First-principles data

Calculations on ordered K0.5Na0.5InBr3 (space group R3, rhombohedral) with r2SCAN+rVV10 shifted to the HSE06 gap yield a refractive index perpendicular to the c axis at 589 nm of 2.25 and a refractive index along the c axis at 589 nm of 2.17.